compound & symmetry & method & result \\
\hline
tetragonal AgAl$_3$Ge$_4$La$_2$ & P$\bar{4}$m2 & r²SCAN & imaginary dielectric function ε$_2$ (interband only) at 3 eV 17; imaginary dielectric function ε$_2$ (interband only) at 5 eV 6.6 \\
monoclinic Bi$_4$In$_3$Mg$_2$ & C2/m & r²SCAN+rVV10 & imaginary dielectric function ε$_2$ (interband only) at 0.5 eV 41; imaginary dielectric function ε$_2$ (interband only) at 0.75 eV 53; imaginary dielectric function ε$_2$ (interband only) at 1 eV 56; imaginary dielectric function ε$_2$ (interband only) at 1.25 eV 53; imaginary dielectric function ε$_2$ (interband only) at 1.5 eV 45; imaginary dielectric function ε$_2$ (interband only) at 2 eV 36 \\
tetragonal MoRh$_3$Zn$_2$ & P4/mmm & r²SCAN & imaginary dielectric function ε$_2$ (interband only) at 3 eV 19; imaginary dielectric function ε$_2$ (interband only) at 5 eV 7.8 \\
trigonal Ni$_3$SbZn$_2$ & P$\bar{3}$m1 & r²SCAN & imaginary dielectric function ε$_2$ (interband only) at 3 eV 7.7; imaginary dielectric function ε$_2$ (interband only) at 5 eV 8.8 \\
hexagonal Cu$_3$InMg$_2$ & P6$_3$/mmc & r²SCAN & imaginary dielectric function ε$_2$ (interband only) at 0.5 eV 87; imaginary dielectric function ε$_2$ (interband only) at 0.75 eV 55; imaginary dielectric function ε$_2$ (interband only) at 1 eV 35; imaginary dielectric function ε$_2$ (interband only) at 1.25 eV 38; imaginary dielectric function ε$_2$ (interband only) at 1.5 eV 34; imaginary dielectric function ε$_2$ (interband only) at 2 eV 27 \\
cubic Rh$_7$Sc$_4$Sn$_6$ & Im$\bar{3}$m & r²SCAN & imaginary dielectric function ε$_2$ (interband only) at 3 eV 15; imaginary dielectric function ε$_2$ (interband only) at 5 eV 6.7 \\
tetragonal PdRuSn$_2$Sr & P4/nmm & r²SCAN & imaginary dielectric function ε$_2$ (interband only) at 0.5 eV 46; imaginary dielectric function ε$_2$ (interband only) at 0.75 eV 40; imaginary dielectric function ε$_2$ (interband only) at 1 eV 32; imaginary dielectric function ε$_2$ (interband only) at 1.25 eV 25; imaginary dielectric function ε$_2$ (interband only) at 1.5 eV 16; imaginary dielectric function ε$_2$ (interband only) at 2 eV 14 \\
rhombohedral CoCu & R$\bar{3}$m & r²SCAN & imaginary dielectric function ε$_2$ (interband only) at 3 eV 11; imaginary dielectric function ε$_2$ (interband only) at 5 eV 4.5 \\
BaMg2Ni & Cmcm & r²SCAN & imaginary dielectric function ε$_2$ (interband only) at 0.5 eV 60; imaginary dielectric function ε$_2$ (interband only) at 0.75 eV 43; imaginary dielectric function ε$_2$ (interband only) at 1 eV 27; imaginary dielectric function ε$_2$ (interband only) at 1.25 eV 23; imaginary dielectric function ε$_2$ (interband only) at 1.5 eV 17; imaginary dielectric function ε$_2$ (interband only) at 2 eV 15 \\
orthorhombic InPt$_2$Y$_6$ & Immm & r²SCAN & imaginary dielectric function ε$_2$ (interband only) at 0.5 eV 58; imaginary dielectric function ε$_2$ (interband only) at 0.75 eV 38; imaginary dielectric function ε$_2$ (interband only) at 1 eV 40; imaginary dielectric function ε$_2$ (interband only) at 1.25 eV 33; imaginary dielectric function ε$_2$ (interband only) at 1.5 eV 25; imaginary dielectric function ε$_2$ (interband only) at 2 eV 16 \\
tetragonal MgPd$_9$Zn$_2$ & P4/mmm & r²SCAN & imaginary dielectric function ε$_2$ (interband only) at 3 eV 9.8; imaginary dielectric function ε$_2$ (interband only) at 5 eV 5.0 \\
La4AuIn12 & Im-3m & r²SCAN & imaginary dielectric function ε$_2$ (interband only) at 3 eV 9.5; imaginary dielectric function ε$_2$ (interband only) at 5 eV 7.9 \\
tetragonal AgAuIn$_2$Pd$_2$Zr$_2$ & P$\bar{4}$m2 & r²SCAN & imaginary dielectric function ε$_2$ (interband only) at 3 eV 13; imaginary dielectric function ε$_2$ (interband only) at 5 eV 12 \\
rhombohedral Li$_4$S$_8$ThY$_3$ & R$\bar{3}$m & r²SCAN & imaginary dielectric function ε$_2$ (interband only) at 0.5 eV 0.17; imaginary dielectric function ε$_2$ (interband only) at 0.75 eV 0.27; imaginary dielectric function ε$_2$ (interband only) at 1 eV 0.16; imaginary dielectric function ε$_2$ (interband only) at 1.25 eV 0.59; imaginary dielectric function ε$_2$ (interband only) at 1.5 eV 1.0; imaginary dielectric function ε$_2$ (interband only) at 2 eV 0.27 \\
τ-boride B$_6$Ni$_{20}$Ti$_3$ & - & r²SCAN & imaginary dielectric function ε$_2$ (interband only) at 0.5 eV 47; imaginary dielectric function ε$_2$ (interband only) at 0.75 eV 62; imaginary dielectric function ε$_2$ (interband only) at 1 eV 33; imaginary dielectric function ε$_2$ (interband only) at 1.25 eV 35; imaginary dielectric function ε$_2$ (interband only) at 1.5 eV 34; imaginary dielectric function ε$_2$ (interband only) at 2 eV 30 \\
tetragonal Ca$_4$LaTe$_5$ & I4/mmm & r²SCAN+rVV10 & imaginary dielectric function ε$_2$ (interband only) at 3 eV 3.1; imaginary dielectric function ε$_2$ (interband only) at 5 eV 8.7 \\
L21 InMnNi$_2$ & - & r²SCAN & imaginary dielectric function ε$_2$ (interband only) at 3 eV 10; imaginary dielectric function ε$_2$ (interband only) at 5 eV 5.8 \\
orthorhombic Ca$_2$Ga$_5$Zn$_3$ & Ibam & r²SCAN & imaginary dielectric function ε$_2$ (interband only) at 3 eV 20; imaginary dielectric function ε$_2$ (interband only) at 5 eV 5.7 \\
tetragonal La$_3$N$_4$P$_2$Ta$_2$ & I4/mmm & r²SCAN & imaginary dielectric function ε$_2$ (interband only) at 3 eV 9.7; imaginary dielectric function ε$_2$ (interband only) at 5 eV 7.5 \\
monoclinic GePRh$_2$ & P2$_1$/c & r²SCAN & imaginary dielectric function ε$_2$ (interband only) at 3 eV 16; imaginary dielectric function ε$_2$ (interband only) at 5 eV 12 \\
Ti6O2N & P-31m & r²SCAN & imaginary dielectric function ε$_2$ (interband only) at 0.5 eV 31; imaginary dielectric function ε$_2$ (interband only) at 0.75 eV 35; imaginary dielectric function ε$_2$ (interband only) at 1 eV 29; imaginary dielectric function ε$_2$ (interband only) at 1.25 eV 24; imaginary dielectric function ε$_2$ (interband only) at 1.5 eV 22; imaginary dielectric function ε$_2$ (interband only) at 2 eV 21 \\
tetragonal Ca$_2$Cu$_4$Ga$_3$In & P$\bar{4}$m2 & r²SCAN & imaginary dielectric function ε$_2$ (interband only) at 0.5 eV 94; imaginary dielectric function ε$_2$ (interband only) at 0.75 eV 50; imaginary dielectric function ε$_2$ (interband only) at 1 eV 32; imaginary dielectric function ε$_2$ (interband only) at 1.25 eV 22; imaginary dielectric function ε$_2$ (interband only) at 1.5 eV 21; imaginary dielectric function ε$_2$ (interband only) at 2 eV 15 \\
rhombohedral As$_3$BaSn$_3$ & R$\bar{3}$ & r²SCAN+rVV10 & imaginary dielectric function ε$_2$ (interband only) at 3 eV 13; imaginary dielectric function ε$_2$ (interband only) at 5 eV 9.3 \\
tetragonal Bi$_2$LaNi$_2$ & P4/nmm & r²SCAN & imaginary dielectric function ε$_2$ (interband only) at 0.5 eV 76; imaginary dielectric function ε$_2$ (interband only) at 0.75 eV 44; imaginary dielectric function ε$_2$ (interband only) at 1 eV 29; imaginary dielectric function ε$_2$ (interband only) at 1.25 eV 16; imaginary dielectric function ε$_2$ (interband only) at 1.5 eV 16; imaginary dielectric function ε$_2$ (interband only) at 2 eV 16 \\
hexagonal GaNiTi & P6$_3$/mmc & r²SCAN & imaginary dielectric function ε$_2$ (interband only) at 3 eV 13; imaginary dielectric function ε$_2$ (interband only) at 5 eV 8.9 \\
tetragonal BLaNPd & P4/nmm & r²SCAN & imaginary dielectric function ε$_2$ (interband only) at 3 eV 8.8; imaginary dielectric function ε$_2$ (interband only) at 5 eV 5.3 \\
orthorhombic Au$_2$InMg & Pmmn & r²SCAN & imaginary dielectric function ε$_2$ (interband only) at 0.5 eV 71; imaginary dielectric function ε$_2$ (interband only) at 0.75 eV 53; imaginary dielectric function ε$_2$ (interband only) at 1 eV 36; imaginary dielectric function ε$_2$ (interband only) at 1.25 eV 27; imaginary dielectric function ε$_2$ (interband only) at 1.5 eV 35; imaginary dielectric function ε$_2$ (interband only) at 2 eV 23 \\
tetragonal SnTaZr & I4/mmm & r²SCAN & imaginary dielectric function ε$_2$ (interband only) at 3 eV 14; imaginary dielectric function ε$_2$ (interband only) at 5 eV 11 \\
tetragonal Ca$_2$Ge$_3$Ir$_4$Nb & P$\bar{4}$m2 & r²SCAN & imaginary dielectric function ε$_2$ (interband only) at 3 eV 16; imaginary dielectric function ε$_2$ (interband only) at 5 eV 8.9 \\
orthorhombic Ga$_4$IrSr & Cmcm & r²SCAN & imaginary dielectric function ε$_2$ (interband only) at 3 eV 11; imaginary dielectric function ε$_2$ (interband only) at 5 eV 5.6 \\
orthorhombic Au$_2$GaMg$_8$ & Immm & r²SCAN & imaginary dielectric function ε$_2$ (interband only) at 0.5 eV 87; imaginary dielectric function ε$_2$ (interband only) at 0.75 eV 48; imaginary dielectric function ε$_2$ (interband only) at 1 eV 27; imaginary dielectric function ε$_2$ (interband only) at 1.25 eV 20; imaginary dielectric function ε$_2$ (interband only) at 1.5 eV 25; imaginary dielectric function ε$_2$ (interband only) at 2 eV 30 \\
orthorhombic Ga$_5$Sr$_3$ & Cmcm & r²SCAN & imaginary dielectric function ε$_2$ (interband only) at 3 eV 15; imaginary dielectric function ε$_2$ (interband only) at 5 eV 4.2 \\